formula  symmetry  method  remark  energy relative to the composition-weighted average of Ba5Bi2O2 and Ca5Bi2O2 in their P4/mmm forms [meV/atom]
Ba2Ca3Bi2O2  P-4m2, no. 115  MACE-MPA-0 (machine-learned potential)  doubtful: the cell and its end members may not have kept one structure  52.30